1. Cs2Rb3CuSb2 (#166): DFT-r2SCAN r2SCAN band gap without spin-orbit coupling 1.41 eV